Computed values

Compound, Space group, Theory, Total spin moment [μB per formula unit]
orthorhombic La(OH)Se·2H2O, Amm2, r2SCAN+rVV10, 0.00
orthorhombic Mn3B4, Immm, DFT-r2SCAN, 7.06
cubic In2Ge2O7, -, DFT-r2SCAN, 0.00
trigonal GeSi3O8, P3_221, DFT-r2SCAN, 0.00